DFT results

crystal; symmetry; theory; remark; r63 [pm/V]; r41 [pm/V]
Ga3AlP4; I-42m, No. 121; DFT (r2SCAN); signs depend on the cell's orientation; 1.28; 1.26